DFT results

Within r2SCAN+U, Ba2Zn2Ga2Cr7Sn2O22 in P-3m1 is found to have a root-mean-square displacement of Ba along one axis at 0 K of 0.038 angstrom, a root-mean-square displacement of Zn along one axis at 0 K of 0.039 angstrom, a root-mean-square displacement of Ga along one axis at 0 K of 0.035 angstrom, a root-mean-square displacement of Cr along one axis at 0 K of 0.035 angstrom, a root-mean-square displacement of Sn along one axis at 0 K of 0.029 angstrom and a root-mean-square displacement of O along one axis at 0 K of 0.053 angstrom.
vanadium sulfide (V7S8) in P-1 was studied in r²SCAN, where its root-mean-square displacement of V along one axis at 0 K equals 0.043 angstrom and its root-mean-square displacement of S along one axis at 0 K equals 0.046 angstrom.
AgRh(PO4)2 in P-1 was studied in r²SCAN, where its root-mean-square displacement of Ag along one axis at 0 K equals 0.041 angstrom, its root-mean-square displacement of Rh along one axis at 0 K equals 0.030 angstrom, its root-mean-square displacement of P along one axis at 0 K equals 0.040 angstrom and its root-mean-square displacement of O along one axis at 0 K equals 0.058 angstrom.
Within r²SCAN, Na3Cd2SbO6 in C2/m is found to have a root-mean-square displacement of Na along one axis at 0 K of 0.065 angstrom, a root-mean-square displacement of Cd along one axis at 0 K of 0.036 angstrom, a root-mean-square displacement of Sb along one axis at 0 K of 0.030 angstrom and a root-mean-square displacement of O along one axis at 0 K of 0.055 angstrom.
Within r2SCAN+rVV10, Al2SbAs in P-4m2 is found to have a root-mean-square displacement of Al along one axis at 0 K of 0.053 angstrom, a root-mean-square displacement of Sb along one axis at 0 K of 0.038 angstrom and a root-mean-square displacement of As along one axis at 0 K of 0.042 angstrom.
Within r²SCAN, barium calcium ruthenium oxide (BaCaRu2O8) in R-3 is found to have a root-mean-square displacement of Ba along one axis at 0 K of 0.047 angstrom, a root-mean-square displacement of Ca along one axis at 0 K of 0.054 angstrom, a root-mean-square displacement of Ru along one axis at 0 K of 0.041 angstrom and a root-mean-square displacement of O along one axis at 0 K of 0.070 angstrom.
Within r²SCAN, ZnRu2O6 in P321 is found to have a root-mean-square displacement of Zn along one axis at 0 K of 0.040 angstrom, a root-mean-square displacement of Ru along one axis at 0 K of 0.029 angstrom and a root-mean-square displacement of O along one axis at 0 K of 0.052 angstrom.
Within r²SCAN, Ag2ZnSiSe4 in I-4 is found to have a root-mean-square displacement of Ag along one axis at 0 K of 0.056 angstrom, a root-mean-square displacement of Zn along one axis at 0 K of 0.051 angstrom, a root-mean-square displacement of Si along one axis at 0 K of 0.049 angstrom and a root-mean-square displacement of Se along one axis at 0 K of 0.046 angstrom.
rubidium zinc bromide (Rb3ZnBr5) in Pnma was studied in r2SCAN+rVV10, where its root-mean-square displacement of Rb along one axis at 0 K equals 0.059 angstrom, its root-mean-square displacement of Zn along one axis at 0 K equals 0.051 angstrom and its root-mean-square displacement of Br along one axis at 0 K equals 0.059 angstrom.
CaPdP2O7 in Imma was studied in r²SCAN, where its root-mean-square displacement of Ca along one axis at 0 K equals 0.051 angstrom, its root-mean-square displacement of Pd along one axis at 0 K equals 0.035 angstrom, its root-mean-square displacement of P along one axis at 0 K equals 0.042 angstrom and its root-mean-square displacement of O along one axis at 0 K equals 0.058 angstrom.
Within r2SCAN+rVV10, strontium magnesium bismuth fluoride (SrMgBiF) in P4/nmm is found to have a root-mean-square displacement of Sr along one axis at 0 K of 0.045 angstrom, a root-mean-square displacement of Mg along one axis at 0 K of 0.060 angstrom, a root-mean-square displacement of Bi along one axis at 0 K of 0.035 angstrom and a root-mean-square displacement of F along one axis at 0 K of 0.067 angstrom.
Within r²SCAN, AuIn2 intermetallic in Fm-3m is found to have a root-mean-square displacement of Au along one axis at 0 K of 0.037 angstrom and a root-mean-square displacement of In along one axis at 0 K of 0.042 angstrom.
Within r²SCAN, YRhO3 in Pnma is found to have a root-mean-square displacement of Y along one axis at 0 K of 0.036 angstrom, a root-mean-square displacement of Rh along one axis at 0 K of 0.029 angstrom and a root-mean-square displacement of O along one axis at 0 K of 0.054 angstrom.
Ga4BiAs3 in Amm2 was studied in r2SCAN+rVV10, where its root-mean-square displacement of Ga along one axis at 0 K equals 0.044 angstrom, its root-mean-square displacement of Bi along one axis at 0 K equals 0.035 angstrom and its root-mean-square displacement of As along one axis at 0 K equals 0.041 angstrom.
Sc9In3N2 in P-3m1 was studied in r²SCAN, where its root-mean-square displacement of Sc along one axis at 0 K equals 0.046 angstrom, its root-mean-square displacement of In along one axis at 0 K equals 0.037 angstrom and its root-mean-square displacement of N along one axis at 0 K equals 0.056 angstrom.
LiCrBr4 in P2/m was studied in r2SCAN+U+rVV10, where its root-mean-square displacement of Li along one axis at 0 K equals 0.101 angstrom, its root-mean-square displacement of Cr along one axis at 0 K equals 0.044 angstrom and its root-mean-square displacement of Br along one axis at 0 K equals 0.047 angstrom.